compound  symmetry  theory  result
β-Ga2Se3  Cc  r²SCAN+rVV10  cell volume V (Z = 4) 492.4 Å³; volume per atom 24.62 Å³
Bi2Ir2O7 pyrochlore  -  r²SCAN+rVV10  unit cell volume 1094 Å³; number of formula units Z 8
InHSe  P-1  PET-MAD-S 1.6+D3(BJ) (machine-learned potential)  unit cell volume 143.0 Å³; number of atoms in the cell 6
ordered Hf0.5Ti0.5Zr2In2  P4/m  r²SCAN  unit cell volume (10 atoms) 225.9 Å³; volume per atom 22.59 Å³
Sc3ZrSn2  P-4m2  r²SCAN  unit cell volume 142.4 Å³; number of formula units Z 1; volume per atom 23.74 Å³
RbSnF3  Pm-3m  GGA-PBEsol  volume of the unit cell 102.2 Å³; number of formula units Z 1; volume per atom 20.44 Å³
MgYAlGe2  P3m1  WC  cell volume 106.6 Å³; number of formula units Z 1
GeZrO4  P21/m  GGA-PBE  cell volume 143.9 Å³; number of formula units Z 2; volume per atom 11.99 Å³
Pb2ZrRuO6  P4/mmm  MACE-MPA-0 (machine-learned potential)  unit cell volume 139.8 Å³; number of formula units Z 1; volume per atom 13.98 Å³
wurtzite-stannite Cu2ZnGeS4  Pmn21  r²SCAN  conventional cell volume 296.6 Å³; number of formula units Z 2
ZrTe2  P-3m1  PBE+D3(BJ)  conventional cell volume 85.00 Å³; number of atoms in the cell 3; volume per atom 28.33 Å³
A15 V3Ir  -  GGA-PBEsol  conventional cell volume (8 atoms) 105.8 Å³
Cu3AgCl4  I-42m  MACE-MPA-0+D3(BJ) (machine-learned potential)  unit-cell volume (16 atoms) 330.0 Å³
Bi2MnS4  C2/m  r²SCAN  cell volume 672.3 Å³; number of atoms in the cell 28; volume per atom 24.01 Å³
B2 NiAl  -  r²SCAN  cell volume V 23.48 Å³; number of formula units Z 1
MgHg4STe4  Imm2  PET-OMat-S (machine-learned potential)  unit cell volume 679.6 Å³; number of formula units Z 2